Calculated properties

Crystal  Space group  System  Method  Remark  Result
ZnCu2SnTe3Se  Cm  -  SevenNet-0 (machine-learned potential)  -  lowest optical phonon at the zone centre (negative if imaginary) 45.98 cm⁻¹
Ir5PdAl6  Cmmm  -  r²SCAN  -  mean Bader charge (Ir) -2.41 e; mean Bader charge (Pd) -1.40 e; mean Bader charge (Al) 2.24 e
IrPd3  Pm-3m  -  vdW-DF-cx  -  formation energy 0.14 eV per atom
mercury(II) molybdate  C2/c  free carriers (electrons)  r2SCAN + spin-orbit coupling  -  Seebeck coefficient at 900 K (doping 1e+18 per cm³) -771 μV/K; Seebeck coefficient at 900 K (doping 1e+19 per cm³) -573 μV/K; Seebeck coefficient at 900 K (doping 1e+20 per cm³) -376 μV/K; Seebeck coefficient at 900 K (doping 1e+21 per cm³) -186 μV/K
amorphous Al0.46Ge0.24Mg0.19Si0.11O1.58  -  -  r2SCAN with HSE06's shift  a learned potential made the glass  calculated Tauc gap 4.811 eV; refractive index at 633 nm 1.688
Ge4Se3S  Pmn21  (010) surface, ending in Ge2SeS over Ge2Se2  r²SCAN  -  outer atoms move out from slab middle (Se) -0.24 Å; outer atoms move out from slab middle (S) -0.45 Å
V0.75Cr0.25B2  P6/mmm  random alloy  r²SCAN  -  mean sizes of spin moments in atomic spheres (Cr) 1.93 μB; mean sizes of spin moments in atomic spheres (V) 0.13 μB
interface between W(110) and N-terminated ε-TaN-structured TaN(11−21)  -  -  r2SCAN+rVV10  -  work of separation 3.87 J/m²; work of adhesion (at most twice the metal's surface energy) 3.87 J/m²; contact angle 91 degrees; spacing 1.18 Å
BaMgAuSn2  I-4m2  -  r²SCAN  -  quadrupole coupling size (Mg) 4.69 MHz; highest NQR line (Mg) 1.41 MHz; field gradient Vzz (Sn) -16.4 ×10²¹ V/m²; field gradient's asymmetry (Sn) 0.37
Sr3Ni2As4  C2/m  -  r²SCAN  -  nearest neighbours (Ni–As) 2.25 Å; nearest neighbours (Sr–Ni) 3.14 Å; nearest neighbours (Sr–As) 3.16 Å
Pt2RhIn  I-4m2  -  r²SCAN  -  net magnetic moment 0.24 μB per atom
MgZnO2  R-3m  hole trapped by its own lattice distortion  r²SCAN  -  trapping energy 0.42 eV; level above valence band 1.28 eV; distortion energy 0.86 eV
Cu2NiTi3S8  R-3m  -  r²SCAN  -  net magnetic moment 0.00 μB per atom
Sr5Sb3F  I4/mcm  at 300 K  r2SCAN+rVV10  -  lattice thermal conductivity 0.93 W/(m K); isotopically pure lattice thermal conductivity 0.93 W/(m K); lattice thermal conductivity in 100 nm grains 0.80 W/(m K); lattice thermal diffusivity 0.75 mm²/s; isochoric heat capacity 1.24 MJ/(m³ K); heat capacity weighted anharmonic linewidth percent of frequency 2.6
CdZnTe2  Cm  tellurium vacancy (V_{Te}), 2a (0.31, 0, 0.32), allowed μi giving the lowest defect ΔHf  r2SCAN+rVV10 with HSE06 band edges  further charges may be stable  formation energy with Fermi level at valence band top (charge +2) 0.52 eV; formation energy with Fermi level at valence band top (charge +1) 1.63 eV; formation energy with Fermi level at valence band top (charge 0) 1.96 eV
Sr8P5F  I-4  -  r2SCAN+rVV10  -  formation energy -1.56 eV per atom
La3NiPd2Sn3  P-62m  -  PBEsol + spin-orbit coupling  -  phonon energy below which half of the resistivity at 77 K lies 11 meV
NaBa2Ag(BO3)2  P2_1/c  -  r²SCAN  -  net magnetic moment 0.00 μB per atom
RbLaTiS4  P2_1/m  -  r2SCAN+rVV10  -  quadrupole coupling size (La) 49.2 MHz; highest NQR line (La) 10.3 MHz; field gradient Vzz (Ti) -3.42 ×10²¹ V/m²; field gradient's asymmetry (Ti) 0.31; quadrupole coupling size (Ti) 20.4 MHz; highest NQR line (Ti) 4.33 MHz
Sr2Cu6Zn3  R-3c  -  r²SCAN  -  interband ε2 (0.5 eV) 79; interband ε2 (0.75 eV) 42; interband ε2 (1 eV) 27; interband ε2 (1.25 eV) 20; interband ε2 (1.5 eV) 21; interband ε2 (2 eV) 15
Cs2YGaBr6  P2_1/c  -  HSE06  -  calculated band gap 3.97 eV
Cs4Fe5Ge7O24  P-1  -  r2SCAN+U  -  net magnetic moment 0.00 μB per atom
Ba2CePtO6  Fm-3m  -  r²SCAN  -  bulk modulus 153 GPa
LaZr2F11  Ibam  holes  r2SCAN + spin-orbit coupling  The holes are so heavy that they may hop rather than move in bands, which the calculation assumes  highest power factor over relaxation time (300 K) 5.5 ×10¹⁰ W/(m K² s); highest power factor over relaxation time (600 K) 7.1 ×10¹⁰ W/(m K² s); highest power factor over relaxation time (900 K) 7.3 ×10¹⁰ W/(m K² s)